DFT results

When ScSi (No. 62) is calculated with DFT-r2SCAN, the absorption of a small sphere in water (400 to 700 nm) is 14 μm²/μm³ and the absorption of a small sphere in water (700 to 1350 nm) is 6.7 μm²/μm³.
We ran r²SCAN with HSE06 band edges on a B substitutional on N (B_N) in beta-N4Si3 (No. 176) (crystallographic site 2c: x/a = 1/3, y/b = 2/3, z/c = 0.25) and found that its unpaired electrons (charge +2) is 2, its unpaired electrons (charge +1) is 1, its unpaired electrons (charge 0) is 0.00, its unpaired electrons (charge -1) is 1 and its unpaired electrons (charge -2) is 0.00.
When SiGe(110) contacted by Rh2Sn is calculated with r²SCAN with HSE06 band edges (remark: this method failed its lab check), the electron barrier is 0.57 eV and the hole barrier is 0.47 eV.
We ran PET-OMat-S (machine-learned potential) on Au3InPd (No. 156) and found that its energy of formation is -0.12 eV/atom.
When Heusler InNi2Zr is calculated with DFT-r2SCAN, the plasma energy is 4.2 eV, the root mean square Fermi speed is 0.36 ×10⁶ m/s, the states of both spins at Fermi level is 0.79 per eV per atom, the electron phonon coupling lambda is 0.66, the transport electron phonon coupling is 0.70 and the phonon energy below which half of the transport coupling lies is 11 meV.
When Cl6KMnNa2 (No. 1) is calculated with DFT-HSE06, the sizes of the largest moments within atomic spheres (Mn) is 3.77 μB.
When Ir4La2MnSi3 (No. 115) is calculated with DFT-r2SCAN, the calculated band gap with spin-orbit coupling is 0.00 eV.
When InAlNSb (P21/m) is calculated with DFT-PBEsol, the volume is 18.8 Å³/atom.
When HfN (Fm-3m) is measured, the bulk modulus is 306 GPa (rock salt). When rock-salt HfN is calculated with rev-vdW-DF2, the bulk modulus is 283 GPa.
We ran DFT-r2SCAN on F6HHgK (No. 2) and found that its field gradient Vzz (K) is -1.49 ×10²¹ V/m², its field gradient's asymmetry (K) is 0.83, its quadrupole coupling size (K) is 2.17 MHz, its highest NQR line (K) is 1.20 MHz and its field gradient's asymmetry (H) is 0.20.
When La2SiO4Se (Pbcm) is calculated with r²SCAN shifted to the HSE06 gap, the onset of direct absorption at 1 per μm is 3.86 eV, the calculated onset above band gap is 0.11 eV, the onset of direct absorption at 10 per μm is 4.01 eV, the direct absorption at 589 nm is 0.00 per μm and the efficiency of an ideal solar cell 0.5 μm thick by direct absorption is 0.1 %.
When Cl6CsMn2Rb (No. 194) is calculated with r²SCAN+U+rVV10, the nearest neighbours (Mn–Cl) is 2.50 Å, the nearest neighbours (Rb–Cl) is 3.54 Å and the nearest neighbours (Cs–Cl) is 3.59 Å.
When Zn5Al3 (Cmmm) is calculated with DFT-r2SCAN, the states at the Fermi level per eV per atom of its element (Zn 3d) is 0.011 and the states at the Fermi level per eV per atom of its element (Al 3p) is 0.30.
When Ga7N8Sc (No. 8) is calculated with DFT-r2SCAN, the powder d is 5.28 pm/V, the largest d with pump and harmonic polarised alike is 8.06 pm/V and the Miller ratio is 0.054 pm/V.
We ran DFT-PBEsol on BiCdInTe (No. 160) (remark: doubtful: two programs disagree under PBEsol) and found that its mean lattice thermal conductivity at 300 K is 3.897 W/(m K), its lattice thermal conductivity across the c axis at 300 K is 3.922 W/(m K) and its mean lattice thermal conductivity at 300 K with a single isotope of each element is 3.922 W/(m K).
When Sn4SeS3 (Pm) is calculated with r²SCAN and r²SCAN+rVV10, the largest Pockels coefficient is 3.48 pm/V, the largest n3r is 165 pm/V and the largest n3r over the permittivity along the field is 5.80 pm/V.
When C4H4N8 (No. 14) is calculated with DFT-HSE06, the calculated band gap is 3.96 eV.
When N4NbTi3 (No. 221) is calculated with DFT-r2SCAN, the elongation of the equilibrium shape is 1, the flatness of the equilibrium shape is 1, the share of the equilibrium shape on its main form of face is 100 %, the mean surface energy of the equilibrium shape is 1.491 J/m² and the formation energy of a 5 nm particle is -1.595 eV per atom.
We ran HSE06 + SOC on the Mg0.1875Zn0.8125Se/Zn0.5625Mg0.4375S0.125Se0.875 interface, coherently strained to (001)-oriented GaAs and found that its electron barrier from the first layer into the second is 0.107 eV, its hole barrier from the first layer into the second is 0.242 eV, its calculated first layer's gap is 2.490 eV and its calculated second layer's gap is 2.839 eV.
When Ga3LaPt2 (No. 63) is calculated with DFT-r2SCAN, the width of hyperbolic range is 0.00 eV and the mean interband ε2 from 800 to 2500 nm is 29.
When AsCuMgPY (No. 156) (m/n superlattice, m = 1, n = 1) is calculated with vdW-DF2, the energy of formation is -0.87 eV/atom.
When Ca2LaAu6 (P6/mmm) is calculated with DFT-r2SCAN, the permittivity at 633 nm (ε1) is -4.7 and the permittivity at 633 nm (ε2) is 12.
We ran r²SCAN with HSE06 band edges on a vacancy on the Ca sublattice (V_Ca) in clinopyroxene CaGe2O6Zn (remark: further charges may be stable) and found that its unpaired electrons (charge +2) is 0.00, its unpaired electrons (charge -1) is 1 and its unpaired electrons (charge -2) is 0.00.
We ran DFT-r2SCAN on As2CaCuY (No. 186) and found that its absorption of a small sphere in water (400 to 700 nm) is 14 μm²/μm³ and its absorption of a small sphere in water (700 to 1350 nm) is 0.50 μm²/μm³.